Computed values

[DFT (r2SCAN)] Pb1 Pt1 Te1 (space group P2₁3, cubic): crystal density = 11.85 g/cm^3, formation energy ΔEcp relative to the most competing phases = -15 meV atom⁻¹, crystal binding energy relative to isolated atoms = 4.01 eV per atom, density of states at the Fermi energy = 0.19 per eV per atom
[r²SCAN+rVV10] non-crystalline HfZrSiAlON (16.5 at.% Hf, 8.4 at.% Zr, 6.6 at.% Si, 5.1 at.% Al, 48.8 at.% O and 14.6 at.% N) (remark: a learned potential made the glass): mass per unit volume = 6.818 g/cm^3, elastic modulus (E) = 147.163 GPa, mean coordination of the cations = 5.599, average bond length = 2.044 Å, energy of formation = -2.997 eV per atom
[DFT (r2SCAN)] CdP₄ (cadmium tetraphosphide) (space group P2₁/c, monoclinic): crystal density = 3.79 g/cm^3, crystal binding energy relative to isolated atoms = 3.06 eV per atom [lab value: density = 3.9 g/cm³ (monoclinic)]
[DFT (r2SCAN)] La1 N3 Sc2 (space group P2₁/m, monoclinic): crystal density = 4.97 g/cm^3, formation energy ΔEcp relative to the most competing phases = 80 meV atom⁻¹, crystal binding energy relative to isolated atoms = 6.28 eV per atom, density of states at the Fermi energy = 0.01 per eV per atom
[r²SCAN+rVV10] non-crystalline Ge-S-Si (36 at.% S and 21 at.% Si, balance Ge) (remark: a learned potential made the glass): mass per unit volume = 3.409 g/cm^3, elastic modulus (E) = 50.426 GPa, average coordination number = 3.257, average bond length = 2.341 Å, energy of formation = -0.161 eV per atom
[DFT (r2SCAN)] Mg3 N4 Ti2 (space group P3̄m1, trigonal): crystal density = 3.76 g/cm^3, formation energy ΔEcp relative to the most competing phases = 35 meV atom⁻¹, crystal binding energy relative to isolated atoms = 5.10 eV per atom, density of states at the Fermi energy = 0.18 per eV per atom
[DFT (PBEsol)] Au1 Rh2 Zr1 (space group P4/mmm, tetragonal): crystal density = 13.11 g/cm^3, formation energy ΔEcp relative to the most competing phases = -43 meV atom⁻¹, density of states at the Fermi energy = 0.92 per eV per atom
[DFT (r2SCAN)] Ca1 Ge1 Sr1 (space group P4/nmm, tetragonal): crystal density = 3.28 g/cm^3, formation energy ΔEcp relative to the most competing phases = 59 meV atom⁻¹, crystal binding energy relative to isolated atoms = 3.26 eV per atom
[vdW-DF-cx] Al2 Ca1 Ge2 (space group P3̄m1, trigonal): crystal density = 3.74 g/cm^3, formation energy ΔEcp relative to the most competing phases = -96 meV atom⁻¹, density of states at the Fermi energy = 0.11 per eV per atom
[DFT (r2SCAN)] Ag1 Au6 Sn8 (space group R3̄, rhombohedral): crystal density = 10.3 g/cm^3
[r²SCAN+U] Mg1 O4 V2 (space group I4₁/a, tetragonal): crystal density = 4.22 g/cm^3, formation energy ΔEcp relative to the most competing phases = -32 meV atom⁻¹ [lab value: Mg1 O4 V2 (spinel, Fd-3m): density = 4.246 g/cm³ (X-ray density)]
[DFT (r2SCAN)] KAl2SbO6 (space group P2/m): crystal density = 3.86 g/cm^3, formation energy ΔEcp relative to the most competing phases = 66 meV atom⁻¹, crystal binding energy relative to isolated atoms = 5.24 eV per atom
[r²SCAN+U] Ni1 O3 Pd1 (space group R3c, rhombohedral): crystal density = 6.91 g/cm^3, formation energy ΔEcp relative to the most competing phases = 26 meV atom⁻¹
[r²SCAN+rVV10] non-crystalline gallium zinc magnesium oxide (Ga₀.₆₃Zn₀.₃₂Mg₀.₀₅O₁.₃₁₅) (remark: a learned potential made the glass): volumetric mass density = 5.13 g/cm^3
[DFT (r2SCAN)] Ag2ZnSiTe4 (space group I-4): crystal density = 5.69 g/cm^3, formation energy ΔEcp relative to the most competing phases = -7 meV atom⁻¹, crystal binding energy relative to isolated atoms = 2.85 eV per atom
[r²SCAN+D3(BJ)] Re1 Se2 Te2 Ti1 (space group C2/m, monoclinic): crystal density = 7.697 g/cm^3, avg. NN distance rNN = 2.570 Å, lattice parameter a = 27.34 Å, b = 3.447 Å, c-axis lattice parameter = 6.061 Å, β (conventional cell) = 102.1 degrees